Computed values

compound	symmetry	system	measured	method	result
PbCd4S3Se2	C2/m	-	-	hybrid DFT (HSE06)	calculated Eg (direct) 1.871 eV; orientationally averaged effective hole mass (harmonic average) 0.375 m0
SrRh2Ge	Cmcm	-	-	DFT (r2SCAN)	Re(ε) at 633 nm -0.38; imaginary permittivity ε″ at 633 nm 15
La2FeRuAs2O2	P-4m2	-	-	r2SCAN+SOC	iron orbital moment m_orb for S ∥ c 0.027 μ_B; mL(Fe) with spins along the a direction 0.069 μ_B
Zr2Pd2InSb	I-42d	-	-	r2SCAN+SOC	spin splitting ΔEVB 0.00 meV; conduction-band spin splitting 4 meV; k-linear conduction-band spin-splitting coefficient 0.20 eV Å
ζ-Fe2N-type W2C(101)/Au(001) interface	-	-	-	r2SCAN+rVV10	W_sep 3.25 J/m^2; work of adhesion (lesser of the work of separation and twice the metal surface energy) 2.79 J/m^2; equilibrium wetting angle θeq 0 °; interfacial distance 1.89 Å
cubic perovskite CaSnO3	Pm-3m	-	CaSnO3 (perovskite, Pnma): optical gap = 4.44 eV	DFT (r2SCAN)	calculated VBM–CBM gap 2.60 eV
monoclinic As2Se3(010) on an orthorhombic InOF(101) substrate	-	-	-	r2SCAN+rVV10 with HSE06 band edges	valence band discontinuity ΔEv (positive if higher in As2Se3) 2.12 eV; conduction band discontinuity ΔEc (positive if higher in As2Se3) 0.94 eV
tetragonal NiF2(110) on a cubic CdTe(110) substrate	-	-	-	r2SCAN+rVV10 with HSE06 band edges	valence band discontinuity ΔEv (positive if higher in NiF2) -2.78 eV; conduction band discontinuity ΔEc (positive if higher in NiF2) 1.91 eV
Rb2NaFeBr6	Fm-3m	at the lattice parameters of Cs2NaFeBr6	-	DFT-PBEsol	arithmetic mean of the Voigt and Reuss shear moduli 7.44 GPa; Hill Young's modulus EH 19.46 GPa; elastic stiffness constant C11 31.90 GPa; elastic stiffness constant C12 9.27 GPa; elastic stiffness constant C44 5.59 GPa; largest local spin magnetic moment μ_spin 3.774 μ_B
Mg2Cd5Te7	R3m	-	-	MACE-MPA-0+D3(BJ) (machine-learned potential)	arithmetic mean of the Voigt and Reuss shear moduli 10.87 GPa; Hill Young's modulus EH 29.82 GPa; elastic stiffness constant C11 58.19 GPa; elastic stiffness constant C12 31.46 GPa; elastic stiffness constant C13 26.93 GPa; elastic stiffness constant C33 60.73 GPa
MnAl12	Im-3	-1.5% biaxial strain in the (001) plane	-	DFT-PBEsol	D(E) averaged from about 0.4 eV below to about 0.4 eV above EF 0.291 states/eV per atom; E_strain 5.008 meV per atom; average in-plane normal stress (+ tensile, − compressive) -3.463 GPa
TiO2	Pna21	+2% uniaxial strain along [010]	-	LDA+U	E_strain 0.939 meV per atom; uniaxial stress (+ tensile, − compressive) 0.631 GPa
TiPd3Si8	Pm-3m	-	-	DFT (r2SCAN)	density ρ 4.979 g/cm3; ⟨dNN⟩ 2.513 Å; cell parameter a 5.822 Å; mean distance between the titanium site and the 8 closest atoms 2.558 Å
C4H6Mn2O6	P2_1/c	-	-	r2SCAN+U+rVV10 and HSE06	highest LO frequency of the IR-active modes 3795 cm-1
CuBeGaSe3	Cm	interstitial H	-	hybrid DFT (HSE06)	(1+/1-) charge transition level above the VBM 0.70 eV; (1+/1-) charge transition level below the CBM 1.09 eV
NiSc7Cl12	R-3	-	-	hybrid DFT (HSE06)	max. abs. magnetic moment per Sc atom (within atomic spheres) 0.57 μ_B